{"formula": "NbZr2C", "sg": "Cmcm", "xc": "PET-MAD-S 1.6 (machine-learned potential)", "conventional cell volume (16 atoms) [Å³]": 271.2}
{"formula": "trigonal ordered MoSe0.5S1.5", "sg": "P3m1", "xc": "r2SCAN+rVV10", "unit cell volume [Å³]": 112.0, "number of atoms in the cell": 6, "volume per atom [Å³]": 18.67}
{"formula": "rhombohedral strontium titanate", "sg": "R3c", "xc": "r²SCAN", "unit cell volume (hexagonal axes, 30 atoms) [Å³]": 358.6}
{"formula": "NaIrO3", "sg": "Imma", "xc": "r²SCAN", "unit cell volume (20 atoms) [Å³]": 217.4}
{"formula": "LuN", "sg": "Fm-3m", "xc": "SevenNet-l3i5 (machine-learned potential)", "cell volume V (Z = 4) [Å³]": 107.5}
{"formula": "B2 OsTi", "sg": "Pm-3m", "xc": "GGA-PBEsol", "unit cell volume [Å³]": 28.70, "number of formula units Z": 1}
{"formula": "monoclinic TaAgI6", "sg": "C2/m", "xc": "r2SCAN+D3(BJ)", "volume of the unit cell [Å³]": 591.4, "number of atoms in the cell": 16}
{"formula": "Y2Sc2InN5", "sg": "C2", "xc": "MACE-MPA-0 (machine-learned potential)", "unit-cell volume [Å³]": 524.1, "number of formula units Z": 4, "volume per atom [Å³]": 13.10}